DFT-r2SCAN gives Ni₇Sn₃ in C2/m a R(450 nm) of 42 %, a R(550 nm) of 55 %, a R(633 nm) of 60 % and a R(650 nm) of 61 %.
r²SCAN+rVV10 gives Y₅Sb₄Se in Immm a R(450 nm) of 37 %, a R(550 nm) of 38 %, a R(633 nm) of 37 % and a R(650 nm) of 37 %.
DFT-r2SCAN gives PdPt₂Cu in R-3m a R(450 nm) of 64 %, a R(550 nm) of 70 %, a R(633 nm) of 72 % and a R(650 nm) of 73 %.
DFT-r2SCAN gives WPdPt in Imm2 a R(450 nm) of 58 %, a R(550 nm) of 56 %, a R(633 nm) of 57 % and a R(650 nm) of 57 %.
DFT-r2SCAN gives Pd4Au3Ga2 in C2/m a R(450 nm) of 46 %, a R(550 nm) of 55 %, a R(633 nm) of 62 % and a R(650 nm) of 64 %.
DFT-r2SCAN predicts that Ca₂MgRh₃ in P6₃/mmc has a R(450 nm) of 53 %, a R(550 nm) of 61 %, a R(633 nm) of 62 % and a R(650 nm) of 62 %.
DFT-r2SCAN predicts that YSc₈ in I4/mmm has a R(450 nm) of 42 %, a R(550 nm) of 43 %, a R(633 nm) of 48 % and a R(650 nm) of 50 %.
DFT-r2SCAN gives ZrIrP in P2₁/m a R(450 nm) of 50 %, a R(550 nm) of 51 %, a R(633 nm) of 52 % and a R(650 nm) of 52 %.
DFT-r2SCAN gives Pr₂MgNi₂ in P4/mbm a R(450 nm) of 61 %, a R(550 nm) of 63 %, a R(633 nm) of 60 % and a R(650 nm) of 60 %.
DFT-r2SCAN predicts that ErPtIn in P-62m has a R(450 nm) of 50 %, a R(550 nm) of 49 %, a R(633 nm) of 47 % and a R(650 nm) of 46 %.
r²SCAN+rVV10 gives Sb₃As in R-3m a R(450 nm) of 94 %, a R(550 nm) of 94 %, a R(633 nm) of 94 % and a R(650 nm) of 94 %.
DFT-r2SCAN gives Zr₅AgSn₃ in P6₃/mcm a R(450 nm) of 44 %, a R(550 nm) of 49 %, a R(633 nm) of 52 % and a R(650 nm) of 52 %.